First-principles data

When Zr4CuO2 (Cmcm) is calculated with DFT (r2SCAN), the bulk modulus is 172 GPa. We ran DFT (r2SCAN) on BaPd2Si2 (Cmcm) and found that its bulk modulus is 63 GPa.